First-principles data

At the r2SCAN+rVV10 level, FrCl4 (space group P1) shows a per-atom electron population of the occupied Cl(3p) states of 5.2 and an occupied Cl 3p band centre relative to the VBM of -1.86 eV.
At the r2SCAN+rVV10 level, aminophenazone (C13H17N3O) (space group P21, monoclinic) shows a per-atom electron population of the occupied C(2p) states of 2.8, an occupied C 2p band centre relative to the VBM of -5.20 eV, a per-atom electron population of the occupied H(1s) states of 0.7, an occupied H 1s band centre relative to the VBM of -5.58 eV, a per-atom electron population of the occupied O(2p) states of 4.5 and an occupied O 2p band centre relative to the VBM of -3.87 eV.
According to DFT-r2SCAN, NaAs (space group P21/c, monoclinic) has a per-atom electron population of the occupied As(4s) states of 1.7, an occupied As 4s band centre relative to the VBM of -10.38 eV, a per-atom electron population of the occupied As(4p) states of 3.9 and an occupied As 4p band centre relative to the VBM of -2.41 eV.
At the DFT-r2SCAN level, Mg2GaSbO6 (space group R3) shows a per-atom electron population of the occupied Ga(4s) states of 0.5, an occupied Ga 4s band centre relative to the VBM of -5.53 eV, a per-atom electron population of the occupied Ga(4p) states of 0.8, an occupied Ga 4p band centre relative to the VBM of -3.44 eV, a per-atom electron population of the occupied Sb(5s) states of 0.7 and an occupied Sb 5s band centre relative to the VBM of -7.53 eV.